First-principles data

| formula | space group | method | result |
|---|---|---|---|
| Cs2NbI2Br4 | I4/mmm | r2SCAN+rVV10 | volume of the unit cell 666.7 Å³; number of formula units Z 2 |
| Si2Te | P-1 | r2SCAN+D4 | conventional cell volume (Z = 2) 154.1 Å³ |
| Pt3Nb2S8 | P-3m1 | r2SCAN+D3(BJ) | unit cell volume 321.0 Å³; number of atoms in the cell 13 |
| rock-salt AgCl | - | MACE-MPA-0 (machine-learned potential) | cell volume 178.1 Å³; number of atoms in the cell 8 |
| TiBaO3 | P6_3mc | r2SCAN | volume of the unit cell (Z = 6) 399.0 Å³ |
| TaVMoRu | P4mm | PET-MAD-S 1.6 (machine-learned potential) | cell volume (Z = 1) 60.41 Å³; volume per atom 15.10 Å³ |
| YSi3 | Cmcm | MACE-MPA-0 (machine-learned potential) | volume of the conventional unit cell (Z = 4) 304.5 Å³ |
| cubic HgTe | F-43m | BLYP | cell volume (Z = 4) 312.8 Å³ |